film of Rb₂TeCl₆ (100) on HfGeO₄ (001); r²SCAN+rVV10; work of separation: 0.278 J/m²; d_min (film–substrate): 2.92 Å; interface dipole: -1.48 eV
Cr₂Ge₂STe₃ (R3m, #160); DFT-PBEsol; lowest zone-center optical phonon frequency (negative if imaginary): 18.45 cm-1